DFT results

Compound; Symmetry; Case; Functional; Remark; Third- to second-order force ratio F3/F2 in percent at classical thermal displacements; Percent 4-phonon contribution to τ⁻¹ of heat-carrying phonons; Wave-like tunneling share of κL in percent
zincblende gallium monoarsenide; F-43m; temp. 300 K; r²SCAN; -; 17; 10; 0.00
monoclinic Ca2BiScO6; P2_1/c; temp. 600 K; r²SCAN; -; 23; 18; 31
MgPdF6; R-3; at 600 K; r²SCAN; -; 23; 16; 10
monoclinic CaNbSi2O7; C2; temp. 600 K; r²SCAN; -; 20; 22; 30
zircon-type cerium(III) vanadate; -; temp. 600 K; r2SCAN+U; -; 20; 13; 10
rhombohedral Sr7CaPd2O12; R32; temp. 300 K; r²SCAN; -; 15; 5; 9
rhombohedral RbHoS2; R-3m; temp. 600 K; r2SCAN+rVV10; -; 28; 18; 5
tetragonal Ti5Te4; I4/m; temp. 300 K; r²SCAN; These force constants put the top of the spectrum at 262 cm⁻¹, where frozen waves give 276, so the fit is doubtful; 19; 5; 5
trigonal Na2PtTeO6; P-31c; temp. 600 K; r²SCAN; -; 20; 16; 10
hexagonal FrAs4O6Cl; P6/mmm; temp. 300 K; r2SCAN+rVV10; -; 15; 18; 9
orthorhombic MnAl2AsO8; Cmmm; temp. 600 K; r2SCAN+U; -; 19; 6; 5
orthorhombic SrNbO3; -; temp. 600 K; r²SCAN; -; 20; 20; 23
Rb3KNa2Bi2; P3m1; at 300 K; r2SCAN+rVV10; -; 24; 12; 7
monoclinic niobium(IV) chloride; C2/m; temp. 300 K; r2SCAN+rVV10; -; 17; 20; 6
trigonal InGaTeO6; P-31c; temp. 600 K; r²SCAN; -; 18; 7; 8
scheelite-type bismuth orthoarsenate; -; temp. 300 K; r²SCAN; -; 14; 11; 13
CdSnF6; R-3; at 300 K; r²SCAN; -; 21; 24; 13
orthorhombic K2CuAs; Cmcm; temp. 300 K; r2SCAN+rVV10; -; 26; 17; 11
C14 TaCo2; P6_3/mmc; temp. 600 K; r²SCAN; -; 18; 14; 7
cubic dizinc titanate; Fd-3m; temp. 300 K; r²SCAN; -; 17; 9; 8
YAgCr2O8; I-4; at 600 K; r²SCAN; -; 20; 20; 39
Ca2InSbO6; P21/c; at 600 K; r²SCAN; -; 22; 20; 28
A15 trimolybdenum silicide; Pm-3n; temp. 300 K; r²SCAN; -; 9; 2; 1
Cd2TeSe; P3m1; at 300 K; r2SCAN+rVV10; -; 25; 33; 2